First-principles data

Formula, Space group, Case, Theory, Remark, Result
Ag1 Cl3 K1, C2/c, "point defect Na_{K}, sublattice concentration 1/6", HISS, "doubtful: the cells may differ in a second way, such as a distortion that only some of them made, so their differences needn't come from the stated change", calculated largest energy gap near the Fermi level 3.653 eV; calculated gap between the highest occupied and lowest unoccupied levels 0.813 eV
Cd2 Hg1 Se6 Zn3, P3m1, -, DFT-HSE06, doubtful: it includes the strain energy of another functional's geometry, E_f -0.7 eV/atom
Au1 F6 Pt1, C2/c, -, DFT-r2SCAN, -, effective mass of electrons 18.00 mₑ
Ag2 Ca2 In3, C2/m, -, DFT-r2SCAN, -, "width of the hyperbolic frequency range 0.00 eV; mean ε2 over 800–2500 nm (interband only, no Drude term) 41"
amorphous 30.6Al2O3-53.1SiO2-10.9MgO-5.4Sc2O3 (mol%), -, -, a learned potential, -, mass density (ρ) 2.669 g/cm3; atomic number density 77.427 atoms/nm³; average cation coordination number 4.335
P3 Tc2, C2/m, electron carriers, HSE06 with spin–orbit coupling, -, 600 K Seebeck coefficient when doped to 1e+18 carriers per cubic centimeter 4 μV K⁻¹; 600 K Seebeck coefficient when doped to 1e+19 carriers per cubic centimeter 4 μV K⁻¹; 600 K Seebeck coefficient when doped to 1e+20 carriers per cubic centimeter 4 μV K⁻¹; 600 K Seebeck coefficient when doped to 1e+21 carriers per cubic centimeter 3 μV K⁻¹
Br6 In2 La1 Li1, P21/c, -, r2SCAN+rVV10, -, absolute value of the nuclear quadrupole coupling constant of lanthanum 9.02 MHz; highest La NQR frequency 1.89 MHz; In-site V_zz -1.45 ×10²¹ V/m²; asymmetry parameter η of the In EFG tensor 0.61; absolute value of the nuclear quadrupole coupling constant of indium 27.0 MHz; highest In NQR frequency 4.37 MHz
Ag1 Ba2 Pt3 Zn4, P-4m2, -, DFT-r2SCAN, -, R at λ = 450 nm 50 %; R at λ = 550 nm 53 %; R at λ = 633 nm 60 %; R at λ = 650 nm 62 %
YRuIn3, Pm-3m, -, DFT-r2SCAN, -, imaginary dielectric function ε_2 (interband only) at 0.5 eV 34; imaginary dielectric function ε_2 (interband only) at 0.75 eV 24; imaginary dielectric function ε_2 (interband only) at 1 eV 18; imaginary dielectric function ε_2 (interband only) at 1.25 eV 25; imaginary dielectric function ε_2 (interband only) at 1.5 eV 30; imaginary dielectric function ε_2 (interband only) at 2 eV 23
Ta2RuAl, Immm, on the lattice of Mo2RuAl, DFT-r2SCAN, -, "near-Fermi-level density of states (DOS, window half-width ≈ 0.2 eV) 0.581 states/eV per atom; average Fermi velocity 4.417 10⁵ m/s; ħω_p (directional average) 5.081 eV; (ρλ)_avg over directions 9.989 10⁻¹⁶ Ω m²"
Al2 Mg2 Po5, P-3m1, -, r2SCAN+rVV10, -, absolute value of the nuclear quadrupole coupling constant of aluminum 6.44 MHz; highest Al NQR frequency 1.93 MHz
BiSb3Te6, Cm, -, r2SCAN+rVV10, -, electron effective mass parallel to the layers 0.14 mₑ; n-type DOS effective mass 0.25 mₑ; N_c at room temperature 3.1e+18 per cm³; energy separation between the two lowest conduction bands 0.11 eV; m_h* 0.15 mₑ; in-plane hole effective mass 0.12 mₑ
ordered Sn0.4Ge0.6, C2/m, -, r2SCAN+rVV10, -, V/N 27 Å3/atom
Mn1 O6 Rh1 Te1, P-31c, -, r2SCAN+U, -, Mn-site V_zz -0.10 ×10²¹ V/m²; absolute value of the nuclear quadrupole coupling constant of manganese 0.824 MHz; highest Mn NQR frequency 0.245 MHz; Rh-site V_zz -4.53 ×10²¹ V/m²; asymmetry parameter η of the Rh EFG tensor 0.00
Ag2 Mg1 S4 Si1, I-4, -, DFT-r2SCAN, -, Mg-site V_zz -0.38 ×10²¹ V/m²; asymmetry parameter η of the Mg EFG tensor 0.00; absolute value of the nuclear quadrupole coupling constant of magnesium 1.83 MHz; highest Mg NQR frequency 0.549 MHz; Si-site V_zz -0.04 ×10²¹ V/m²; asymmetry parameter η of the Si EFG tensor 0.00
Rb4InU3O12, I4/mmm, -, DFT-HSE06, -, maximum absolute local magnetic moment on U (atomic-sphere integration) 0.87 μB
ordered AlP0.5As0.5, P-4m2, -, PET-OMAD-S+D3(BJ) (machine-learned potential), without LO-TO splitting, highest Γ-point phonon frequency 424 1/cm
strontium thiocyanate, C2/c, "point defect v_{S}, in equilibrium with the competing phases the host would decompose into", r2SCAN with HSE06 band edges, further charges may be stable, formation energy at the VBM for charge state 0 1.51 eV
Al5 As2 Ga2 Sb5, R3m, uniaxial strain ε = -1.2% along [0001], DFT-PBEsol, -, V/N 27 Å3/atom
lead(II) oxide, Pnma, -, r2SCAN+rVV10 and r2SCAN, -, strongest IR peak position 155 1/cm; infrared intensity I_IR of the strongest IR-active phonon 784 km/mol; total intensity of the IR-active modes 1862 km/mol; frequency of the highest polar LO mode 534 1/cm
Sr2NiZn, R3m, -, r2SCAN+rVV10, -, "visible light transmission (VLT) through a 10 nm film 43 %; width of the hyperbolic frequency range 0.00 eV; mean ε2 over 800–2500 nm (interband only, no Drude term) 25"
ordered PbZr0.5Ti0.5N2, P4mm, -, PET-MAD-S 1.6 (machine-learned potential), -, lowest Γ-point phonon frequency excluding acoustic modes (imaginary reported as negative) -127.0 1/cm
Cr1 Hf1 P1, Pnma, -, DFT-r2SCAN, "metallic, and in good metals electrons carry most of the heat", bulk-to-shear modulus ratio 1.39; compressional wave velocity 5.64 km/s; shear sound velocity 3.42 km/s; average sound velocity 3.78 km/s; Debye temperature 458 K; minimum lattice thermal conductivity 1.2 W/(m K)
ordered Sc3Ga0.5Al0.5, P4/mmm, -, DFT-r2SCAN, -, 11 component of the elastic stiffness tensor in Voigt notation 114 GPa; 12 component of the elastic stiffness tensor in Voigt notation 41.4 GPa; 13 component of the elastic stiffness tensor in Voigt notation 40.9 GPa; 33 component of the elastic stiffness tensor in Voigt notation 115 GPa; 44 component of the elastic stiffness tensor in Voigt notation 51.4 GPa; 66 component of the elastic stiffness tensor in Voigt notation 51.8 GPa